Calculated properties

crystal, space group, theory, result
tetragonal Rb2GeBr2I2, No. 139, WC, unit cell volume 526.6 Å³; number of atoms in the cell 14
hexagonal Zr-Ti-Fe compound ZrTi2Fe3, No. 194, r2SCAN meta-GGA, conventional cell volume 182.4 Å³; number of atoms in the cell 12
rhombohedral Zr2Hf2SrLi6N8, No. 166, r2SCAN meta-GGA, volume of the unit cell (hexagonal axes) 623.0 Å³; number of formula units Z 3
LaPd7As2, I4/mmm, r2SCAN meta-GGA, volume of the conventional unit cell 351.8 Å³; number of atoms in the cell 20; volume per atom 17.59 Å³
orthorhombic Hf-Mo-Ni compound HfMoNi, No. 74, SevenNet-0 (machine-learned potential), unit cell volume 192.9 Å³; number of formula units Z 4; volume per atom 16.08 Å³
monoclinic BaSnS2 (barium tin sulfide), No. 6, WC, unit-cell volume 108.6 Å³; number of formula units Z 1
monoclinic Pd2AsSe, No. 14, DFT (PBEsol), cell volume V 281.1 Å³; number of atoms in the cell 16
orthorhombic Hf3CuC (hafnium copper carbide), No. 63, r2SCAN meta-GGA, unit cell volume (20 atoms) 327.9 Å³
tetragonal InCuTeO6, No. 102, r2SCAN meta-GGA, volume of the unit cell 204.3 Å³; number of formula units Z 2
tetragonal ordered LaIr2Si1.75Ge0.25, No. 121, PET-MAD-S 1.6 (machine-learned potential), unit-cell volume (40 atoms) 709.5 Å³
Sc3Be3SiAs, R3m, r2SCAN+rVV10, conventional cell volume (hexagonal axes) 374.9 Å³; number of formula units Z 3
monoclinic W-Mo-Ir-Pt compound WMo7Ir5Pt3, No. 6, DFT (PBEsol), unit cell volume 234.9 Å³; number of atoms in the cell 16
orthorhombic Mg5NiMnO8 (magnesium nickel manganese oxide), No. 71, r2SCAN+U, unit-cell volume 284.4 Å³; number of formula units Z 2
orthorhombic BeZn2Si3N6, No. 33, HSE06 hybrid DFT, cell volume V (48 atoms) 462.7 Å³
tetragonal BaLaCu2O6 (barium lanthanum copper oxide), No. 123, r2SCAN meta-GGA, volume of the conventional unit cell (Z = 1) 117.5 Å³
SbInSe2Te, R3m, PET-OMAD-S+D3(BJ) (machine-learned potential), "unit cell volume (hexagonal axes, Z = 3) 383.2 Å³"